Simulation summary

Compound & Symmetry & Functional & Bulk modulus B [GPa] \\
\hline
tetragonal Cr$_{2}$Si$_{2}$Tm & I4/mmm & r2SCAN & 105 \\